Q: What does r2SCAN give for Y₄O(NO₃)(OH)₉ (P2₁, monoclinic)?
A: The electrons per atom (filled shells, N 2p) is 1.8, the band centre from the valence band top (filled shells, N 2p) is -7.82 eV, the electrons per atom (filled shells, H 1s) is 0.3, the band centre from the valence band top (filled shells, H 1s) is -5.02 eV, the electrons per atom (filled shells, Y 4d) is 1.1 and the band centre from the valence band top (filled shells, Y 4d) is -2.33 eV.

Q: What does r2SCAN+rVV10 give for K₂CrNp₂S₆ (C2/m, monoclinic)?
A: The electrons per atom (filled shells, K 3p) is 6.0, the band centre from the valence band top (filled shells, K 3p) is -14.36 eV, the electrons per atom (filled shells, Cr 3d) is 4.6, the band centre from the valence band top (filled shells, Cr 3d) is -2.81 eV, the electrons per atom (filled shells, Np 6d) is 2.1 and the electrons per atom (filled shells, Np 5f) is 4.0.

Task: estimate the r2SCAN result for Nb₃NiRu₂ (Cmmm, orthorhombic).
Answer: electrons per atom (filled shells, Nb 4d) 4.1, band centre from the Fermi level (filled shells, Nb 4d) -2.99 eV, electrons per atom (filled shells, Ni 3d) 8.8, band centre from the Fermi level (filled shells, Ni 3d) -2.48 eV, electrons per atom (filled shells, Ru 4d) 7.3 and band centre from the Fermi level (filled shells, Ru 4d) -3.29 eV

Task: estimate the r2SCAN result for La₂Pd₃Ga₉ (C2/c, monoclinic).
Answer: electrons per atom (filled shells, La 5d) 2.4, band centre from the Fermi level (filled shells, La 5d) -3.02 eV, electrons per atom (filled shells, La 4f) 0.2, band centre from the Fermi level (filled shells, La 4f) -1.94 eV, electrons per atom (filled shells, Pd 4d) 9.2 and band centre from the Fermi level (filled shells, Pd 4d) -4.05 eV

Task: estimate the r2SCAN+rVV10 result for FrAg₅Cl₆ (C2/m, monoclinic).
Answer: electrons per atom (filled shells, Ag 4d) 9.9, band centre from the valence band top (filled shells, Ag 4d) -2.36 eV, electrons per atom (filled shells, Cl 3p) 5.6 and band centre from the valence band top (filled shells, Cl 3p) -3.15 eV

Task: estimate the r2SCAN result for ScNi₄Zn₈ (I4/mmm, tetragonal).
Answer: electrons per atom (filled shells, Sc 3d) 2.1, band centre from the Fermi level (filled shells, Sc 3d) -2.05 eV, electrons per atom (filled shells, Ni 3d) 9.0, band centre from the Fermi level (filled shells, Ni 3d) -1.87 eV, electrons per atom (filled shells, Zn 3d) 10 and band centre from the Fermi level (filled shells, Zn 3d) -7.47 eV

Task: estimate the r2SCAN result for La₁₀Sn₃P₃ (P6̄2m, hexagonal).
Answer: electrons per atom (filled shells, Sn 5p) 2.9, band centre from the Fermi level (filled shells, Sn 5p) -1.71 eV, electrons per atom (filled shells, P 3p) 3.7 and band centre from the Fermi level (filled shells, P 3p) -2.70 eV

Task: estimate the r2SCAN result for YAuOSe (P2₁, monoclinic).
Answer: electrons per atom (filled shells, Y 4d) 1.3, band centre from the valence band top (filled shells, Y 4d) -3.89 eV, electrons per atom (filled shells, Au 5d) 9.6, band centre from the valence band top (filled shells, Au 5d) -3.10 eV, electrons per atom (filled shells, O 2p) 4.9 and band centre from the valence band top (filled shells, O 2p) -3.89 eV

Q: What does r2SCAN give for SrRhPdAs₂ (I4̄m2, tetragonal)?
A: The electrons per atom (filled shells, Rh 4d) is 8.5, the band centre from the Fermi level (filled shells, Rh 4d) is -2.54 eV, the electrons per atom (filled shells, Pd 4d) is 9.3, the band centre from the Fermi level (filled shells, Pd 4d) is -3.65 eV, the electrons per atom (filled shells, As 4s) is 1.7 and the band centre from the Fermi level (filled shells, As 4s) is -11.77 eV.

Task: estimate the r2SCAN+U result for LuYCr₂O₈ (F222, orthorhombic).
Answer: electrons per atom (filled shells, Lu 5d) 1.1, band centre from the valence band top (filled shells, Lu 5d) -4.70 eV, electrons per atom (filled shells, Lu 4f) 14, band centre from the valence band top (filled shells, Lu 4f) -3.55 eV, electrons per atom (filled shells, Y 4d) 1.1 and band centre from the valence band top (filled shells, Y 4d) -4.65 eV

Task: estimate the r2SCAN result for Sc₄TiN₅ (I4/mmm, tetragonal).
Answer: electrons per atom (filled shells, Sc 3d) 1.4, band centre from the Fermi level (filled shells, Sc 3d) -3.78 eV, electrons per atom (filled shells, Ti 3d) 2.3, band centre from the Fermi level (filled shells, Ti 3d) -3.84 eV, electrons per atom (filled shells, N 2p) 4.2 and band centre from the Fermi level (filled shells, N 2p) -3.93 eV

Q: What does r2SCAN+rVV10 give for C28H34N8O4Se2 (P-1)?
A: The electrons per atom (filled shells, N 2p) is 3.4, the band centre from the valence band top (filled shells, N 2p) is -5.37 eV, the electrons per atom (filled shells, Se 4p) is 3.8 and the band centre from the valence band top (filled shells, Se 4p) is -2.51 eV.

Q: What does r2SCAN+U give for Na2AgUCl8 (P2/m)?
A: The electrons per atom (filled shells, Ag 4d) is 9.8, the band centre from the valence band top (filled shells, Ag 4d) is -1.77 eV, the electrons per atom (filled shells, U 6d) is 2.4, the electrons per atom (filled shells, U 5f) is 2.6, the band centre from the valence band top (filled shells, U 5f) is -2.46 eV and the electrons per atom (filled shells, Cl 3p) is 5.4.

Task: estimate the r2SCAN+rVV10 result for Cs₃Rb₂KAs₂ (P3m1, trigonal).
Answer: electrons per atom (filled shells, Cs 5p) 6.0, band centre from the valence band top (filled shells, Cs 5p) -9.97 eV, electrons per atom (filled shells, Rb 4p) 6.0, band centre from the valence band top (filled shells, Rb 4p) -12.29 eV, electrons per atom (filled shells, K 3p) 6.0 and band centre from the valence band top (filled shells, K 3p) -15.48 eV

Task: estimate the r2SCAN result for Sc₂Mn₄Fe₃C₃ (C2/c, monoclinic).
Answer: electrons per atom (filled shells, Sc 3d) 1.9, band centre from the Fermi level (filled shells, Sc 3d) -2.37 eV, electrons per atom (filled shells, Mn 3d) 5.8, band centre from the Fermi level (filled shells, Mn 3d) -2.48 eV, electrons per atom (filled shells, Fe 3d) 6.7 and band centre from the Fermi level (filled shells, Fe 3d) -2.56 eV

Task: estimate the r2SCAN+U result for Rb₃SrCe₂O₆ (C2/m, monoclinic).
Answer: electrons per atom (filled shells, Rb 4p) 5.9, band centre from the Fermi level (filled shells, Rb 4p) -12.40 eV, electrons per atom (filled shells, Ce 5d) 1.4, band centre from the Fermi level (filled shells, Ce 5d) -3.95 eV, electrons per atom (filled shells, Ce 4f) 1.0 and band centre from the Fermi level (filled shells, Ce 4f) -1.42 eV

Task: estimate the r2SCAN result for Cd3Al2Si3O12 (Ia-3d).
Answer: electrons per atom (filled shells, Cd 4d) 9.9, band centre from the valence band top (filled shells, Cd 4d) -6.08 eV, electrons per atom (filled shells, Al 3p) 0.7, band centre from the valence band top (filled shells, Al 3p) -4.72 eV, electrons per atom (filled shells, Si 3p) 0.9 and band centre from the valence band top (filled shells, Si 3p) -4.37 eV

Q: What does r2SCAN give for CaZn3Sn4O12 (Im-3)?
A: The electrons per atom (filled shells, O 2p) is 5.2 and the band centre from the valence band top (filled shells, O 2p) is -2.43 eV.

Q: What does r2SCAN give for Pd₆Au₅Al (Immm, orthorhombic)?
A: The electrons per atom (filled shells, Pd 4d) is 9.4, the band centre from the Fermi level (filled shells, Pd 4d) is -2.41 eV, the electrons per atom (filled shells, Au 5d) is 9.7, the band centre from the Fermi level (filled shells, Au 5d) is -3.93 eV, the electrons per atom (filled shells, Al 3p) is 2.0 and the band centre from the Fermi level (filled shells, Al 3p) is -4.02 eV.

Task: estimate the r2SCAN+U result for BaNpTcO6 (P312).
Answer: electrons per atom (filled shells, Tc 4d) 4.7, band centre from the valence band top (filled shells, Tc 4d) -3.65 eV, electrons per atom (filled shells, O 2p) 4.7 and band centre from the valence band top (filled shells, O 2p) -3.74 eV

Task: estimate the r2SCAN+rVV10 result for Ba₂Ca₂BiSbN (I4mm, tetragonal).
Answer: electrons per atom (filled shells, Sb 5s) 1.8, band centre from the Fermi level (filled shells, Sb 5s) -7.78 eV, electrons per atom (filled shells, Sb 5p) 4.7, band centre from the Fermi level (filled shells, Sb 5p) -0.85 eV, electrons per atom (filled shells, N 2p) 4.7 and band centre from the Fermi level (filled shells, N 2p) -0.84 eV

Task: estimate the r2SCAN result for LaAgGa₂ (Cmcm, orthorhombic).
Answer: electrons per atom (filled shells, Ga 4s) 1.1, band centre from the Fermi level (filled shells, Ga 4s) -6.41 eV, electrons per atom (filled shells, Ga 4p) 2.2 and band centre from the Fermi level (filled shells, Ga 4p) -2.59 eV

Task: estimate the r2SCAN result for MoFe2P12 (Pbcn).
Answer: electrons per atom (filled shells, Mo 4d) 5.5, band centre from the valence band top (filled shells, Mo 4d) -2.72 eV, electrons per atom (filled shells, Fe 3d) 7.1, band centre from the valence band top (filled shells, Fe 3d) -1.77 eV, electrons per atom (filled shells, P 3p) 3.4 and band centre from the valence band top (filled shells, P 3p) -4.70 eV

Task: estimate the r2SCAN+U result for Ba₂LuUO₆ (I4/m, tetragonal).
Answer: electrons per atom (filled shells, U 6d) 1.6, band centre from the valence band top (filled shells, U 6d) -3.86 eV, electrons per atom (filled shells, U 5f) 2.6, band centre from the valence band top (filled shells, U 5f) -1.61 eV, electrons per atom (filled shells, O 2p) 4.9 and band centre from the valence band top (filled shells, O 2p) -2.86 eV

Q: What does r2SCAN give for Sc₅Mg (Cm, monoclinic)?
A: The electrons per atom (filled shells, Sc 3d) is 1.9 and the band centre from the Fermi level (filled shells, Sc 3d) is -0.86 eV.

Task: estimate the r2SCAN+rVV10 result for C₁₆H₁₅N₃O₂S (P1̄, triclinic).
Answer: electrons per atom (filled shells, C 2p) 2.8, band centre from the valence band top (filled shells, C 2p) -4.95 eV, electrons per atom (filled shells, H 1s) 0.7, band centre from the valence band top (filled shells, H 1s) -5.71 eV, electrons per atom (filled shells, O 2p) 4.8 and band centre from the valence band top (filled shells, O 2p) -3.76 eV

Task: estimate the r2SCAN+rVV10 result for Sr₃Pa₂PuP₆ (C2/m, monoclinic).
Answer: electrons per atom (filled shells, Pa 6d) 3.0, electrons per atom (filled shells, Pa 5f) 1.6, band centre from the Fermi level (filled shells, Pa 5f) -1.84 eV, electrons per atom (filled shells, Pu 6d) 2.3, electrons per atom (filled shells, Pu 5f) 5.3 and band centre from the Fermi level (filled shells, Pu 5f) -1.22 eV

Task: estimate the r2SCAN result for AcReH₉ (P6₃/mmc, hexagonal).
Answer: electrons per atom (filled shells, Ac 6d) 1.8, band centre from the Fermi level (filled shells, Ac 6d) -5.68 eV, electrons per atom (filled shells, Ac 5f) 0.5, band centre from the Fermi level (filled shells, Ac 5f) -5.55 eV, electrons per atom (filled shells, Re 5d) 6.0 and band centre from the Fermi level (filled shells, Re 5d) -5.88 eV

Task: estimate the r2SCAN result for CdZnSeS (R3m).
Answer: electrons per atom (filled shells, Cd 4d) 10, band centre from the valence band top (filled shells, Cd 4d) -8.08 eV, electrons per atom (filled shells, Zn 3d) 10, band centre from the valence band top (filled shells, Zn 3d) -6.67 eV, electrons per atom (filled shells, Se 4p) 5.2 and band centre from the valence band top (filled shells, Se 4p) -2.21 eV

Q: What does r2SCAN+rVV10 give for C12H12CdN10O2 (P21/c)?
A: The electrons per atom (filled shells, N 2p) is 3.4, the band centre from the valence band top (filled shells, N 2p) is -3.57 eV, the electrons per atom (filled shells, H 1s) is 0.6 and the band centre from the valence band top (filled shells, H 1s) is -5.67 eV.

Task: estimate the r2SCAN+rVV10 result for GeH₃Cl (Cmc2₁, orthorhombic).
Answer: electrons per atom (filled shells, Cl 3p) 5.4 and band centre from the valence band top (filled shells, Cl 3p) -1.43 eV

Q: What does r2SCAN give for Sr₂Ir₃ZnSi₄ (P4̄m2, tetragonal)?
A: The electrons per atom (filled shells, Ir 5d) is 8.3, the band centre from the Fermi level (filled shells, Ir 5d) is -3.12 eV, the electrons per atom (filled shells, Zn 3d) is 9.9, the band centre from the Fermi level (filled shells, Zn 3d) is -7.78 eV, the electrons per atom (filled shells, Si 3p) is 3.0 and the band centre from the Fermi level (filled shells, Si 3p) is -3.69 eV.